Simulation summary

According to r2SCAN+rVV10, PaSe₂I₂ in #12 has an energy above hull of 48 meV/atom, a cohesive energy of 4.13 eV/atom, a density of 5.92 g/cm³ and a formation energy with spin-orbit coupling of -1.091 eV/atom. According to r2SCAN+rVV10, NaCs₂BP₂ in #12 has an energy above hull of 0.0 meV/atom, a cohesive energy of 3.24 eV/atom and a density of 3.21 g/cm³. According to r²SCAN, BaZn₂As₂O₈ in #14 has an energy above hull of 0.0 meV/atom, a cohesive energy of 4.46 eV/atom and a density of 4.36 g/cm³. According to r2SCAN+U, FeNaP₂O₇ in #14 has an energy above hull of 0.0 meV/atom and a density of 3.25 g/cm³. According to r2SCAN+rVV10, PtLa₅Te₂ in #55 has an energy above hull of 47 meV/atom, a cohesive energy of 5.25 eV/atom, a density of 7.62 g/cm³ and a formation energy with spin-orbit coupling of -1.208 eV/atom.